Calculated properties

According to r²SCAN, SnMg4O5 (I4/mmm) has a cell volume of 224.5 Å³ and a number of atoms in the cell of 20.
At the PBEsol level, Ti₂SnBaO₆ (Pmm2, #25) shows a cell volume of 126.0 Å³ and a number of formula units Z of 1.
At the SCAN level, Sc2AgSi2 (P4/mbm) shows a unit-cell volume of 176.0 Å³ and a number of atoms in the cell of 10.
At the SOGGA11 level, AlGa₂CuIr₂Ti₃ (Amm2, #38) shows a unit-cell volume of 277.7 Å³, a number of formula units Z of 2 and a volume per atom of 15.43 Å³.